First-principles data

* BaS9 in P1, element: Ba: r2SCAN, harmonic lowest Γ-point optical phonon frequency (r2SCAN, negative if imaginary) 33 cm^-1, highest zone-centre mode frequency from r²SCAN, neglecting LO–TO splitting 479 cm^-1, lowest r2SCAN vibrational frequency among modes that double the unit cell (negative for an imaginary mode) 2 cm^-1, r2SCAN most negative phonon frequency (0 if no imaginary modes) 0 cm^-1, highest frequency in the r²SCAN phonon dispersion 485 cm^-1, mean vibrational frequency from the r²SCAN functional 209 cm^-1
* cubic Al4 Mo3 Ti9 in Pm3̄m, No. 221: r2SCAN, harmonic lowest Γ-point optical phonon frequency (r2SCAN, negative if imaginary) 120 cm^-1, highest zone-centre mode frequency from r²SCAN, neglecting LO–TO splitting 364 cm^-1, lowest r2SCAN vibrational frequency among modes that double the unit cell (negative for an imaginary mode) 86 cm^-1, r2SCAN most negative phonon frequency (0 if no imaginary modes) 0 cm^-1, highest frequency in the r²SCAN phonon dispersion 371 cm^-1, mean vibrational frequency from the r²SCAN functional 223 cm^-1
* cubic H6 Ir1 Li1 Mn1 in F4̄3m, No. 216: harmonic phonons (r2SCAN, with PBEsol+U's Born charges) lowest Γ-point optical phonon frequency (r2SCAN, negative if imaginary) -225 cm^-1, highest zone-centre mode frequency from r²SCAN, neglecting LO–TO splitting 2179 cm^-1, lowest r2SCAN vibrational frequency among modes that double the unit cell (negative for an imaginary mode) -185 cm^-1, r2SCAN most negative phonon frequency (0 if no imaginary modes) -225 cm^-1, highest frequency in the r²SCAN phonon dispersion 2179 cm^-1
* hexagonal In1 S1 Sc2 in P6₃/mmc, No. 194: r2SCAN, harmonic lowest Γ-point optical phonon frequency (r2SCAN, negative if imaginary) 64 cm^-1, highest zone-centre mode frequency from r²SCAN, neglecting LO–TO splitting 354 cm^-1, lowest r2SCAN vibrational frequency among modes that double the unit cell (negative for an imaginary mode) 39 cm^-1, r2SCAN most negative phonon frequency (0 if no imaginary modes) 0 cm^-1, highest frequency in the r²SCAN phonon dispersion 370 cm^-1, mean vibrational frequency from the r²SCAN functional 198 cm^-1
* epsilon-TaN in P6̄2m, No. 189: r2SCAN, harmonic lowest Γ-point optical phonon frequency (r2SCAN, negative if imaginary) 149 cm^-1, highest zone-centre mode frequency from r²SCAN, neglecting LO–TO splitting 696 cm^-1, lowest r2SCAN vibrational frequency among modes that double the unit cell (negative for an imaginary mode) 106 cm^-1, r2SCAN most negative phonon frequency (0 if no imaginary modes) 0 cm^-1, highest frequency in the r²SCAN phonon dispersion 712 cm^-1, mean vibrational frequency from the r²SCAN functional 400 cm^-1